First-principles data

a learned potential, harmonic, on a structure that the potential relaxed and DFT didn't gives Cd1 Mg28 O32 Sn1 Zn2 (space group I4/mmm) an upper-to-lower edge frequency ratio of the lowest phonon band gap (machine-learning potential, 1 if no gap) of 1, a MLIP zero-point energy E<sub>ZPE</sub> of 69.2 meV/atom and a harmonic lattice entropy at 298 K from ML force field phonons of 992 J/(mol K).
PET-MAD, harmonic, on a structure that the potential relaxed and DFT didn't gives As2 Cu4 P2 Ti1 (space group R-3m) an upper-to-lower edge frequency ratio of the lowest phonon band gap (machine-learning potential, 1 if no gap) of 1.04, a MLIP zero-point energy E<sub>ZPE</sub> of 33.4 meV/atom and a harmonic lattice entropy at 298 K from ML force field phonons of 294.3 J/(mol K).
a learned potential, harmonic, on a structure that the potential relaxed and DFT didn't predicts that Aurivillius-phase SrBi<sub>2</sub>Ta<sub>2</sub>O<sub>9</sub> (space group Cmc2<sub>1</sub>) has an upper-to-lower edge frequency ratio of the lowest phonon band gap (machine-learning potential, 1 if no gap) of 1, a MLIP zero-point energy E<sub>ZPE</sub> of 59.0 meV/atom and a harmonic lattice entropy at 298 K from ML force field phonons of 337 J/(mol K). Measurements on SrBi2Ta2O9 (Cmc21) find a standard entropy of 339.2 J/(mol K) (298.15 K, low-temperature heat capacity).
a learned potential, harmonic, on a structure that the potential relaxed and DFT didn't predicts that LiBaO3 (space group P-1) has an upper-to-lower edge frequency ratio of the lowest phonon band gap (machine-learning potential, 1 if no gap) of 1.14, a MLIP zero-point energy E<sub>ZPE</sub> of 55.6 meV/atom and a harmonic lattice entropy at 298 K from ML force field phonons of 124.5 J/(mol K).
a learned potential, harmonic, on a structure that the potential relaxed and DFT didn't gives B2 C1 Hf5 Te2 (space group R-3m) an upper-to-lower edge frequency ratio of the lowest phonon band gap (machine-learning potential, 1 if no gap) of 2.22, a MLIP zero-point energy E<sub>ZPE</sub> of 47.1 meV/atom and a harmonic lattice entropy at 298 K from ML force field phonons of 281 J/(mol K).
PET-MAD, harmonic, on a structure that the potential relaxed and DFT didn't gives As4 Hf3 La1 (space group P6<sub>3</sub>/mmc) an upper-to-lower edge frequency ratio of the lowest phonon band gap (machine-learning potential, 1 if no gap) of 1.2, a MLIP zero-point energy E<sub>ZPE</sub> of 26.2 meV/atom and a harmonic lattice entropy at 298 K from ML force field phonons of 300.8 J/(mol K).
a learned potential, harmonic, on a structure that the potential relaxed and DFT didn't predicts that Al15 Fe1 Mg8 O32 (space group R-3m) has an upper-to-lower edge frequency ratio of the lowest phonon band gap (machine-learning potential, 1 if no gap) of 1, a MLIP zero-point energy E<sub>ZPE</sub> of 88.4 meV/atom and a harmonic lattice entropy at 298 K from ML force field phonons of 633 J/(mol K).